DFT results

W2Al (P-3m1) by BEEF-vdW → volume of the unit cell 47.27 Å³, number of formula units Z 1
CdHg2SeTe2 (P3m1) by SCAN+rVV10 → conventional cell volume (6 atoms) 193.9 Å³, volume per atom 32.32 Å³